First-principles data

Task: estimate the r2SCAN result for monoclinic CdKNaPbS₄ in No. 5.
Answer: mean atomic volume 27.5 A^3/atom

Q: What does r²SCAN+U give for triclinic CuO₈Rb₆Si₂ in No. 2?
A: The mean atomic volume is 19.0 A^3/atom.